Simulation summary

TaHf6 (space group I4/mmm, No. 139)
functional: HSE
unit cell volume (14 atoms): 311.6 Å³
volume per atom: 22.26 Å³

BaTcO3 (space group Pm-3m, No. 221)
functional: r²SCAN
unit cell volume (Z = 1): 65.60 Å³

stannite Cu2HgSnSe4 (space group I-42m, No. 121)
functional: GGA-PBEsol
cell volume: 386.2 Å³
number of formula units Z: 2

Fe2CoNi4 (space group Imm2, No. 44)
functional: PET-OMat-S (machine-learned potential)
unit cell volume (Z = 2): 154.7 Å³
volume per atom: 11.05 Å³

Ga3As2Sb (space group P3m1, No. 156)
functional: MS2
unit-cell volume: 148.9 Å³
number of formula units Z: 1

ordered AlP0.5As0.5 (space group P3m1, No. 156)
functional: DFT-LDA
unit cell volume: 253.6 Å³
number of atoms in the cell: 12

potassium aluminium molybdate (KAlMo2O8) (space group P-3m1, No. 164)
functional: GGA-PBE
unit cell volume: 199.7 Å³
number of formula units Z: 1
volume per atom: 16.64 Å³

PtNiGeSi (space group Pmm2)
functional: r²SCAN
volume of the unit cell (Z = 1): 55.60 Å³

platinum disulphide (PtS2) (space group P-3m1, No. 164)
functional: GFN1-xTB (tight binding)
unit cell volume (Z = 1): 48.44 Å³

Al3TaO7 (space group C222_1, No. 20)
functional: HSEsol
unit cell volume (44 atoms): 430.1 Å³

AlVS4 (space group P2/m, No. 10)
functional: PBE+D3(BJ)
unit cell volume: 103.2 Å³
number of atoms in the cell: 6

L10 CrPd (space group P4/mmm, No. 123)
functional: r²SCAN
unit cell volume (2 atoms): 29.12 Å³
volume per atom: 14.56 Å³

In2GaNAs2 (space group P3m1, No. 156)
functional: GGA-PBEsol
unit cell volume: 131.0 Å³
number of formula units Z: 1

Ca2BiSnO6 (space group R3, No. 146)
functional: r²SCAN
cell volume V (hexagonal axes, 30 atoms): 416.1 Å³

Ag5Al4 (space group I4/mmm, No. 139)
functional: PET-MAD-S 1.6 (machine-learned potential)
cell volume V (Z = 2): 296.3 Å³

TaMo (space group P4/nmm)
functional: DFT-LDA
unit-cell volume: 63.88 Å³
number of atoms in the cell: 4

NdNiO3 (space group Pm-3m)
functional: GGA-PBE
volume of the unit cell: 54.57 Å³
number of formula units Z: 1

CaAg2AlS4 (space group I-42m)
functional: SevenNet-0 (machine-learned potential)
unit cell volume: 339.0 Å³
number of atoms in the cell: 16

BiSbAs2O10 (space group P-1, No. 2)
functional: MACE-MPA-0 (machine-learned potential)
volume of the unit cell (Z = 1): 206.2 Å³

HfAuIn (space group F-43m, No. 216)
functional: r²SCAN
unit cell volume (12 atoms): 264.6 Å³
volume per atom: 22.05 Å³

C12H16MoO7P (space group P-1, No. 2)
functional: r2SCAN+rVV10
volume of the unit cell (74 atoms): 696.3 Å³

BaPtCuZn (space group R3m, No. 160)
functional: GGA-PBEsol
cell volume (hexagonal axes): 267.8 Å³
number of formula units Z: 3

Lu8MnZn3 (space group P6_3mc, No. 186)
functional: GGA-PBE
unit cell volume (Z = 2): 565.4 Å³
volume per atom: 23.56 Å³

Ni6In2BiSb (space group Pmm2, No. 25)
functional: MACE-MPA-0 (machine-learned potential)
volume of the conventional unit cell: 163.2 Å³
number of atoms in the cell: 10